Calculated properties

Calculations on C8H12S4 (space group P-1) with HSE06+D3 (remark: doubtful: two programs disagree under rVV10) yield a unit-cell edge length b of 6.796 Å.